DFT results

compound  symmetry  functional  result
MgMnV2O6  C2/c, no. 15  r²SCAN+U shifted to the HSE06 gap  refractive index at 589 nm at 32° to the c axis 2.29; refractive index at 589 nm for light polarized along b 2.43; refractive index at 589 nm for light polarized at 41° to a 2.69
GdB3O6  C2/c  r²SCAN shifted to the HSE06 gap  refractive index at 589 nm at 14° to the c axis 1.66; refractive index at 589 nm for light polarized at 50° to a 1.71; refractive index at 589 nm for light polarized along b 1.72